First-principles data

We ran r²SCAN shifted to the HSE06 gap+SOC on RbMgAsI₆ (P312, no. 149) and found that its n_⊥c (λ = 589 nm) is 2.54 and its index of refraction for c-polarized light (589 nm) is 2.41.
When the Pt(110)/La₂O₂Te(103) interface is calculated with r²SCAN+rVV10 with HSE06 band edges (remark: this method failed a lab check: a barrier's change between two metals on one substrate), the electron injection barrier is 1.82 eV and the hole injection barrier is 0.80 eV.
We ran r²SCAN+rVV10 on BaInAs (P4/nmm, no. 129) and found that its heat of formation is -0.88 eV atom⁻¹.
In the lab, PtAl (P213) shows a formation enthalpy of -47.95 kcal/mol, or -1.04 eV/atom (298 K). We ran PET-OMat-S (machine-learned potential) on PtAl (P3m1) and found that its heat of formation is -0.59 eV atom⁻¹.
We ran r2SCAN on CaCrTeO₆ (P-31c, no. 163) and found that its V/N is 12.5 Å3/atom.
When p-type carriers in ZnSn₂O₅ (Cmcm, no. 63) is calculated with HSE06+SOC, the Seebeck coefficient α for a doping density of 1e+18/cm³ at 300 K is 690 μV/K, the Seebeck coefficient α for a doping density of 1e+19/cm³ at 300 K is 491 μV/K and the Seebeck coefficient α for a doping density of 1e+20/cm³ at 300 K is 295 μV/K.
When CuAuBe4 (F-43m) is calculated with r2SCAN, the electronic DOS at the Fermi energy is 0.13 per eV per atom.
We ran r²SCAN+U on perovskite DyCrO₃ and found that its heat of formation is -3.26 eV atom⁻¹.
We ran HSE06 on BaSrH₄ (P4/mmm, no. 123) and found that its computed smallest direct band-gap energy E_g,dir is 2.03 eV and its computed band gap with SOC is 1.70 eV.
We ran HSE06 on Cs₂Mo₇O₂₂ (C2/c, no. 15) and found that its computed smallest direct band-gap energy E_g,dir is 4.15 eV and its computed band gap with SOC is 4.15 eV.
We ran r2SCAN on Ca3(BO3)P (P63/mmc) and found that its √⟨u²⟩ per Cartesian component for Ca at 0 K is 0.050 Å, its √⟨u²⟩ per Cartesian component for B at 0 K is 0.052 Å, its √⟨u²⟩ per Cartesian component for P at 0 K is 0.056 Å and its √⟨u²⟩ per Cartesian component for O at 0 K is 0.059 Å.
We ran HSE06 on a chlorine atom occupying a selenium lattice site (ClSe) in Li₃TaSSe₃ (R3m, no. 160) (1 of 12 replaced) and found that its lattice parameter along the a axis is 8.645 Å, its unit cell dimension c is 11.27 Å, its average nearest-neighbor distance at the 4-coordinate dopant site is 2.765 Å and its relative change in volume per atom is 0.542 %.
We ran r2SCAN on Hf₂ZrC₃ (Pnma, no. 62) and found that its volume-normalized absorption cross section of a small nanosphere in water (400–700 nm) is 16 μm²/μm³ and its volume-normalized absorption cross section of a small nanosphere in water (700–1350 nm) is 6.7 μm²/μm³.
When Sr₂CuAl (Amm2, no. 38) is calculated with r2SCAN, the Im ε_inter at ħω = 0.5 eV is 52, the Im ε_inter at ħω = 0.75 eV is 28, the Im ε_inter at ħω = 1 eV is 18, the Im ε_inter at ħω = 1.25 eV is 16, the Im ε_inter at ħω = 1.5 eV is 18 and the Im ε_inter at ħω = 2 eV is 6.6.
When glassy SiAlON (33.1 at.% Si, 4.1 at.% Al, 44 at.% O and 18.9 at.% N) is calculated with r2SCAN (remark: a learned potential made the glass), the energy of formation per atom is -2.279 eV atom⁻¹.
When Rb2AgPSe4 (P-1) is calculated with r²SCAN+rVV10 shifted to the HSE06 gap, the computed E_onset − E_g is 0.23 eV, the direct-transition absorption onset at α = 10 × 10⁴ cm⁻¹ is 3.29 eV, the α at 589 nm (direct transitions only) is 0.00 per μm and the ideal solar cell efficiency for a 0.5 μm thick absorber with direct absorption only is 10.3 %.
When Tl₂CeS₃ (C2/m, no. 12) is calculated with HSE06, the computed band gap is 1.16 eV.
When Bi₄As₂Se₃ (P-3m1, no. 164) is calculated with rVV10, the compression modulus is 44 GPa.
We ran r²SCAN+rVV10 on 1L PtS₂ supported on CoSi₂(111) and found that its work of adhesion W_adh for rigid separation is 0.465 J/m^2, its interface distance d is 2.641 Å, its contact work function is 5.258 eV and its vacuum level shift on adding the 2D layer is 0.027 eV.
We ran r²SCAN+rVV10 with HSE06 band edges on the In(101)/Te(10-10) interface (remark: this method failed a lab check: a barrier's change between two metals on one substrate) and found that its electron injection barrier is 0.491 eV and its hole injection barrier is -0.0791 eV.
When CuIrSiS4 (Imma) is calculated with r2SCAN, the average Cu Bader charge is 0.56 e, the average Ir Bader charge is 0.62 e, the average Si Bader charge is 2.35 e and the average S Bader charge is -0.88 e.
We ran HSE06 on Sr₂PdCu (R3m, no. 160) and found that its lowest zone-center optical phonon frequency (negative if imaginary) is 70.96 cm^-1.
When SnGe₃S₂Se₂ (R3m, no. 160) is calculated with r2SCAN (remark: doubtful: it relaxed to a cell whose proportions differ from the given one's by over 8%), the V/N is 23.7 Å3/atom.
When a CrMoCN(11-20) slab (P3m1, no. 156) (t_film = 4.2 Å) is calculated with HSE06, the work function φ is 4.21 eV.
When Sr₂Bi₂O₇ (Imma, no. 74) (-1.6% uniaxial deformation along [001]) is calculated with r2SCAN, the lowest zone-center optical phonon frequency (negative if imaginary) is 53.46 cm^-1.
We ran r2SCAN on Yb2YTaO7 (Cmcm) and found that its energy above the convex hull is 0.0 meV per atom, its energy of cohesion is 6.80 eV atom⁻¹, its density ρ is 8.58 g/cm3 and its ΔH_f (incl. SOC) is -3.544 eV atom⁻¹.
We ran r²SCAN+SOC on SnS₂ (R-3m, no. 166) and found that its thermopower S (undoped, a direction, 900 K) is -557 μV/K and its intrinsic Seebeck coefficient along the c axis at 900 K is 339 μV/K.
When CaIr₂Ge₂ (I4/mmm, no. 139) is calculated with r²SCAN+SOC (remark: The undoped crystal's own electrons and holes change the coefficient by 10 μV/K or more up to 10²¹ per cm³ at 300 K, up to 10²¹ at 600 K and up to 10²¹ at 900 K, and the second set's often at heavier doping and lower temperature too. Those values, of which some even have their sign reversed, hang on the overlap, and on giving electrons and holes the same relaxation time), the intrinsic Seebeck coefficient at 300 K is -1 μV/K, the intrinsic Seebeck coefficient at 600 K is -1 μV/K and the intrinsic Seebeck coefficient at 900 K is -2 μV/K.
When Rh₂NbIn (I4/mmm, no. 139) is calculated with r2SCAN, the V_zz(In) is 3.18 ×10²¹ V/m², the asymmetry parameter η of the In EFG tensor is 0.00, the In quadrupolar coupling constant C_Q (absolute value) is 59.3 MHz and the frequency of the uppermost In NQR line is 9.89 MHz.
When Sr₂NiH₆ (Cmce, no. 64) is calculated with r²SCAN shifted to the HSE06 gap, the refractive index for 589 nm light polarised parallel to the a-axis is 2.14, the refractive index along the b axis at 589 nm is 3.96 and the index of refraction for c-polarized light (589 nm) is 3.96.
When YZn(100) grown on CdTe(110) is calculated with r²SCAN+rVV10, the minimum distance across the interface d_min is 2.98 Å and the interfacial dipole shift is -1.15 eV.
We ran r²SCAN+SOC on p-type carriers in CaMgSi₂O₆ (C2/c, no. 15) (remark: The holes are so heavy that they may hop rather than move in bands, which the calculation assumes) and found that its Seebeck coefficient α for a doping density of 1e+18/cm³ at 300 K is 768 μV/K, its Seebeck coefficient α for a doping density of 1e+19/cm³ at 300 K is 570 μV/K, its Seebeck coefficient α for a doping density of 1e+20/cm³ at 300 K is 372 μV/K and its Seebeck coefficient α for a doping density of 1e+21/cm³ at 300 K is 182 μV/K.